La2Ni4Ge3P (P4mm); PBE; total spin moment: 0.00 μB per formula unit
disodium peroxide (Na$_{2}$O$_{2}$) (P$\bar{6}$2m, hexagonal); r2SCAN0; total spin moment: 0.00 μB per formula unit